Q: What does r2SCAN+rVV10 give for BaInP₂N₅ [P2₁2₁2₁]?
A: The shear modulus is 57 GPa and the Young's modulus is 149 GPa.

Task: estimate the DFT-r2SCAN result for Sr₂MgAu₃Ge₄ [P4̄m2].
Answer: shear modulus 28.1 GPa, Young's modulus 74.8 GPa, Poisson ratio 0.33, density 8.26 g/cm³, hydrostatic bulk modulus 72.4 GPa and universal anisotropy index 0.19

Task: estimate the DFT-r2SCAN result for Ca₂Cu₃AgGa₄ [P4̄m2].
Answer: shear modulus 26.0 GPa, Young's modulus 70.1 GPa, Poisson ratio 0.35, density 6.05 g/cm³, hydrostatic bulk modulus 76.5 GPa and universal anisotropy index 1.0

Task: estimate the r2SCAN+rVV10 result for Li2AgSb [F-43m].
Answer: shear modulus 25 GPa and Young's modulus 65 GPa

Task: estimate the DFT-r2SCAN result for BaTiN₂ [P4/nmm].
Answer: shear modulus 49.3 GPa, Young's modulus 129 GPa, Poisson ratio 0.31, density 5.55 g/cm³, hydrostatic bulk modulus 105 GPa and universal anisotropy index 2.0

Q: What does r2SCAN+U give for NiRhO2 [R-3m]?
A: The shear modulus is 83.6 GPa, the Young's modulus is 216 GPa, the Poisson ratio is 0.29, the density is 7.50 g/cm³, the hydrostatic bulk modulus is 155 GPa and the universal anisotropy index is 1.1.

Task: estimate the DFT-r2SCAN result for Sc2FeCo5B2 [P4/mbm].
Answer: shear modulus 124 GPa, Young's modulus 306 GPa, Poisson ratio 0.23, density 6.94 g/cm³, hydrostatic bulk modulus 191 GPa and universal anisotropy index 0.04

Task: estimate the r2SCAN+rVV10 result for Rb₂TiNbSe₄ [P3m1].
Answer: shear modulus 36 GPa and Young's modulus 88 GPa

Task: estimate the DFT-r2SCAN result for W₂B [I4/mcm].
Answer: shear modulus 171 GPa and Young's modulus 442 GPa

Task: estimate the r2SCAN+rVV10 result for C₁₂H₁₂BiCl₃N₂ [P1̄].
Answer: shear modulus 6.8 GPa, Young's modulus 18.0 GPa, Poisson ratio 0.32, density 2.29 g/cm³, hydrostatic bulk modulus 11.6 GPa and universal anisotropy index 18

Q: What does DFT-r2SCAN give for Ti₈C₄O₃ [C2/m]?
A: The shear modulus is 144 GPa and the Young's modulus is 355 GPa.

Q: What does DFT-r2SCAN give for CuPO₃F [P1̄]?
A: The shear modulus is 18.0 GPa, the Young's modulus is 46.1 GPa, the Poisson ratio is 0.28, the density is 3.38 g/cm³, the hydrostatic bulk modulus is 24.7 GPa and the universal anisotropy index is 7.4.